With r2SCAN+rVV10, we obtain for Sr (111)/Ta$_2$Si (101) a work of separation of 1.91 J/m², a work of adhesion (at most twice the metal's surface energy) of 0.86 J/m², a contact angle of 0 degrees and a spacing of 2.53 Å.
Calculations on a Co$_2$B (101) (I4/mcm)/PaAs$_2$ (001) (P4/nmm) junction with r2SCAN+rVV10 yield a work of separation of 2.83 J/m², a shortest distance across of 2.34 Å and a contact potential of -0.0756 eV.
With r2SCAN+rVV10, we obtain for a TiS$_2$ (0001) (P-3m1)/Tm$_2$O$_3$ (110) (Ia-3) junction a work of separation of 0.521 J/m², a shortest distance across of 2.84 Å and an interface dipole of 0.987 eV.
Calculations on Re (0001)/Zr-terminated SrZrO$_3$ (101) with r2SCAN+rVV10 (remark: this method failed a lab check: a work of adhesion's change between two substrates) yield a work of separation of 1.52 J/m², a work of adhesion (at most twice the metal's surface energy) of 1.52 J/m² and a contact angle of 122 degrees.
Calculations on TiAl (101)/BaF$_2$ (111) with r2SCAN+rVV10 (remark: this method failed a lab check: a work of adhesion's change between two substrates) yield a work of separation of 0.74 J/m², a work of adhesion (at most twice the metal's surface energy) of 0.74 J/m² and a contact angle of 130 degrees.
With r2SCAN+rVV10, we obtain for Bi (0001)/SrMoO$_4$ (001) (remark: this method failed a lab check: a work of adhesion's change between two substrates) a work of separation of 0.30 J/m² and a work of adhesion (at most twice the metal's surface energy) of 0.30 J/m².
With r2SCAN+rVV10, we obtain for Rh (111)/La$_2$SiO$_5$ (−101) (remark: this method failed a lab check: a work of adhesion's change between two substrates) a work of separation of 1.32 J/m², a work of adhesion (at most twice the metal's surface energy) of 1.32 J/m² and a contact angle of 120 degrees.
Calculations on an Au (100) (Fm-3m)/GeO$_2$ (100) (P4$_2$/mnm) junction with r2SCAN+rVV10 (remark: this method failed a lab check: work of separation) yield a work of separation of 0.55 J/m².
With r2SCAN+rVV10, we obtain for Fe (110)/MgO (001) (remark: this method failed a lab check: a work of adhesion's change between two substrates) a work of separation of 0.900 J/m², a work of adhesion (at most twice the metal's surface energy) of 0.896 J/m² and a contact angle of 133 degrees. Experimentally, Fe on MgO has a work of adhesion of 1.11 J/m² (liquid metal, in vacuum, sessile drop contact angle).
With r2SCAN+rVV10, we obtain for a SnS$_2$ (0001) (P-3m1)/Rb$_2$O (111) (Fm-3m) junction a work of separation of 0.508 J/m², a shortest distance across of 3.29 Å and an interface dipole of 3.53 eV.
Calculations on a ZrSiSe (001) (P4/nmm)/WC (10-11) (P-6m2) junction, fit 2 with r2SCAN+rVV10 yield a work of separation of 1.89 J/m², a shortest distance across of 2.54 Å and a contact potential of 0.754 eV.
With r2SCAN+rVV10, we obtain for a Pd$_2$B (110) (Pnnm)/BaH$_2$ (001) (Pnma) junction (remark: this method failed a lab check: work of separation) a work of separation of 1.96 J/m².
Calculations on I-42d AgGaTe2(101) on I41/a ZrGeO4(112) with r2SCAN+rVV10 yield a work of separation of 0.559 J/m², a shortest distance across of 1.85 Å and an interface dipole of -0.490 eV.
Calculations on a Ru$_4$Si$_3$ (001) (Pnma)/Pr$_2$O$_2$S (01-11) (P-3m1) junction with r2SCAN+rVV10 (remark: this method failed a lab check: work of separation) yield a work of separation of 1.28 J/m².
With r2SCAN+rVV10, we obtain for Pm-3m LaZn(100) on P-6m2 WC(10-11) a work of separation of 3.28 J/m², a shortest distance across of 2.69 Å and a contact potential of -1.22 eV.
With r2SCAN+rVV10, we obtain for Cu (111)/WC-terminated W$_2$C (110) a work of separation of 3.49 J/m², a work of adhesion (at most twice the metal's surface energy) of 3.49 J/m², a contact angle of 28.1 degrees and a spacing of 1.45 Å.
With r2SCAN+rVV10, we obtain for a CuNbO$_3$ (110) (C2/m)/PbSe (110) (Fm-3m) junction a work of separation of 0.683 J/m², a shortest distance across of 2.34 Å and an interface dipole of 1.23 eV.
With r2SCAN+rVV10, we obtain for a Li$_2$O (111) (Fm-3m)/SrMg$_2$As$_2$ (0001) (P-3m1) junction a work of separation of 0.631 J/m², a shortest distance across of 2.10 Å and an interface dipole of -1.69 eV.
Calculations on a LaAlO$_3$ (110) (Pm-3m)/TlCl (110) (Pm-3m) junction with r2SCAN+rVV10 yield a work of separation of 0.94 J/m², a shortest distance across of 2.72 Å and an interface dipole of 0.62 eV.
Calculations on bilayer Li$_2$TeO$_3$ with r2SCAN+rVV10 yield a work of separation of 0.281 J/m², a shear stiffness of 40.9 GPa/nm and a gap between the layers' outermost nuclei of 2.315 Å.
Calculations on an IrAs$_3$ (110) (Im-3)/TiPtGe (110) (F-43m) junction with r2SCAN+rVV10 yield a work of separation of 2.88 J/m², a shortest distance across of 2.50 Å and an interface dipole of 0.08 eV.
With r2SCAN+rVV10, we obtain for an AgBr (100) (Fm-3m)/PbS (100) (Fm-3m) junction a work of separation of 0.768 J/m², a shortest distance across of 2.61 Å and an interface dipole of 1.04 eV.
Calculations on Fm-3m NaF(100) on Fm-3m KBr(100) with r2SCAN+rVV10 yield a work of separation of 0.214 J/m², a shortest distance across of 2.83 Å and an interface dipole of -0.787 eV.
Calculations on a Cr$_5$B$_3$ (112) (I4/mcm)/YNbO$_4$ (22-1) (C2/c) junction with r2SCAN+rVV10 (remark: this method failed a lab check: work of separation) yield a work of separation of 2.28 J/m².